HSE06 run on monoclinic CaMn₃V₄O₁₂ in C2/m finished: largest unsigned sphere-projected magnetic moment among manganese sites = 3.77 Bohr magnetons, largest unsigned sphere-projected magnetic moment among vanadium sites = 1.43 Bohr magnetons
r²SCAN run on Cu3MgV4O14 in P1 finished: shear modulus G = 31.1 GPa, Young's modulus = 82.0 GPa, Poisson's ratio ν = 0.32, D_calc = 3.64 g cm⁻³, hydrostatic bulk modulus = 63.3 GPa, elastic anisotropy (universal index) = 2.2
r2SCAN shifted to the HSE06 gap run on rhombohedral NaYS₂ in R-3m finished: direct absorption edge (α = 1 μm⁻¹) = 4.17 eV, calculated absorption edge offset above Eg = 0.91 eV, direct absorption edge (α = 10 μm⁻¹) = 4.20 eV, direct-transition absorption coefficient α(589 nm) = 0.00 per μm, theoretical maximum power conversion efficiency of a 0.5 μm thick solar cell from direct absorption = 0.0 %
PBEsol+DMFT at 600 K with a fixed double counting run on tetragonal MgNb₃Fe₂Co₂Al₁₆ in P4/mmm, double counting: fixed, bands: pbesol, kelvin: 600 finished: magnetic-ion contribution to the states at the poorer edge of the DMFT gap (0 if there is no gap or a wide band sets it) = 0.00 %
r²SCAN run on tetragonal LaScRuSi₂ in I-4m2 finished: imaginary part of the interband dielectric function at 3 eV = 16, imaginary part of the interband dielectric function at 5 eV = 7.5
r2SCAN+DMFT at 600 K with a fixed double counting, paramagnetic run on tetragonal YFeSi in P4/nmm, double counting: fixed, bands: r2scan, kelvin: 600 finished: calculated paramagnetic-phase band gap from dynamical mean-field theory = 0.0 eV, largest long-lived local moment along one axis in paramagnetic DMFT = 1.20 Bohr magnetons, highest DMFT-calculated instantaneous local moment along the quantization axis = 2.07 Bohr magnetons
r²SCAN run on ZnBeTe2 in Pmc21 finished: incompressibility = 54 GPa
r2SCAN+U run on tetragonal Sr₄ScV₃O₁₂ in I4/mmm finished: incompressibility = 177 GPa
HSE06 run on monoclinic Ag₂CdSiTeSe₃ in Cm, vacant Ag site finished: (-1/0) acceptor level above the valence band = 0.10 eV, (-1/0) acceptor level below the conduction band = 1.11 eV
r²SCAN run on a-HfO₂ with a Sb₃Pt metal gate (remark: a learned potential made the glass) finished: work function of the separated electrode = 4.49 eV, unrelaxed interfacial separation energy per unit area = 0.299 J m-2
r²SCAN run on tetragonal CaRhGeSi₂ in I4mm finished: mean Bader effective charge QB of Ca = 1.40 e, mean Bader effective charge QB of Rh = -1.53 e, mean Bader effective charge QB of Ge = -0.57 e, mean Bader effective charge QB of Si = 0.35 e
HSE06 run on tetragonal Cs₂Ag₂ZrS₄ in P4₂/mcm finished: calculated direct gap Eg^dir = 3.60 eV, calculated Eg (with SOC) = 3.07 eV
r²SCAN run on K2HoScS4 in P2/m finished: electron effective mass for density of states calculations = 1.3 m_0, effective conduction band density of states (300 K) = 3.6e+19 cm^-3, spacing of the two lowest CBs = 0.05 eV, effective mass of a hole (m*h) = 0.82 m_0, mh* (DOS) = 1.5 m_0, valence band effective density of states Nv at room temperature = 4.5e+19 cm^-3
r²SCAN run on tetragonal Sc₃TiNi₄ in P4/mmm finished: width of the photon-energy interval showing hyperbolic behaviour = 0.00 eV, chroma C* = 7, perceptual lightness L* = 66, a* = 4, b* = -6, minimum ħω_p over polarizations = 3.00 eV
PBEsol run on Ti3TaAl2N2 in P3m1 finished: lowest optical phonon frequency at Γ (imaginary shown as negative) = 88.81 cm^-1, 300 K lattice-scattering resistivity in the basal plane = 18.35 uOhm cm, c-axis electron-phonon resistivity at room temperature = 64.49 uOhm cm, EPC constant λ = 0.292, electron mean free path at room temperature = 6.724 nm
r2SCAN+rVV10 run on monoclinic Si₆O₇Cl₁₀ in P2₁/m finished: b-axis hole mass mh,b = 2.9 m_0, hole effective mass along a direction 18° from [101] = 3.1 m_0, effective mass of holes in the [10−1] direction = 16 m_0
r2SCAN+rVV10 run on monoclinic C₂H₈Br₃CdN in P2₁/c finished: shear modulus G = 5.9 GPa, Young's modulus = 15.6 GPa, Poisson's ratio ν = 0.33, D_calc = 3.24 g cm⁻³, hydrostatic bulk modulus = 13.6 GPa, elastic anisotropy (universal index) = 1.9
r²SCAN run on K3Na(SO4)2 in P-3m1 finished: average atomic basin volume of potassium from Bader analysis = 18.6 Å3, average atomic basin volume of sodium from Bader analysis = 8.1 Å3, average atomic basin volume of sulfur from Bader analysis = 3.5 Å3, average atomic basin volume of oxygen from Bader analysis = 16.4 Å3
r2SCAN+rVV10 run on monoclinic CaSb₃ in C2/m finished: DOS at the Fermi level = 0.18 per eV per atom
r²SCAN run on a-ZrO₂ with a Fe₃Zn metal gate (remark: a learned potential made the glass) finished: work function of the separated electrode = 4.124 eV, unrelaxed interfacial separation energy per unit area = 1.494 J m-2
r²SCAN run on cubic UCu₄Au in F-43m finished: smallest copper–copper separation d_min = 2.49 angstrom, Cu–Au nearest-neighbor distance = 2.95 angstrom, U–Cu nearest-neighbor distance = 2.96 angstrom
r2SCAN+rVV10 with HSE06 band edges run on WSe₂(0001) (P6₃/mmc) on a K₂SiF₆(111) (Fm-3m) substrate finished: valence band lineup (WSe₂ measured from K₂SiF₆) = 4.76 eV, conduction band lineup (WSe₂ measured from K₂SiF₆) = -4.03 eV
r²SCAN run on tetragonal RbPt₁₀Ge₄ in P4/mmm, ISPIN = 1 finished: heat of formation = -0.17 eV atom⁻¹
r2SCAN+U+rVV10 run on monoclinic Cr₂MoO₈ in Cm finished: calculated electronic band gap of a single layer = 1.66 eV, calculated Eg,dir (monolayer) = 1.66 eV